DFT results

Formula, Space group, Functional, Peak figure of merit with electrons at 300 K for the calculated lattice
rhombohedral MgSb₂Te₄, R3̄m, "derived from AMSET without the carriers' screening of phonons (r²SCAN's bands fitted to HSE06's, with spin-orbit coupling), and from the phonons' Boltzmann equation (r²SCAN+rVV10)", 0.07